Simulation summary

Calculations on BaGe<sub>2</sub>P<sub>2</sub> (P4<sub>2</sub>mc) with DFT (r2SCAN) yield an electron Frohlich coupling of 0.559, an electron polaron binding of 12 meV, an electron polaron mass of 0.35 m_e, a hole Frohlich coupling of 0.577, a hole polaron binding of 13 meV and a hole polaron mass of 0.38 m_e.
Calculations on SrSe<sub>2</sub> (I4/mcm) with r²SCAN+rVV10 and r²SCAN yield an electron Frohlich coupling of 1.26, an electron polaron binding of 28 meV, an electron polaron mass of 0.57 m_e, a hole Frohlich coupling of 1.23, a hole polaron binding of 27 meV and a hole polaron mass of 0.58 m_e.
With DFT (r2SCAN), we obtain for La<sub>4</sub>O<sub>4</sub>Se<sub>2</sub>S (Amm2) an electron Frohlich coupling of 1.73, an electron polaron binding of 71 meV, an electron polaron mass of 0.57 m_e, a hole Frohlich coupling of 2.64, a hole polaron binding of 104 meV and a hole polaron mass of 2.4 m_e.
Calculations on 15R-SiC with DFT (r2SCAN) yield an electron Frohlich coupling of 0.334, an electron polaron binding of 41 meV, an electron polaron mass of 0.39 m_e, a hole Frohlich coupling of 0.590, a hole polaron binding of 72 meV and a hole polaron mass of 1.3 m_e.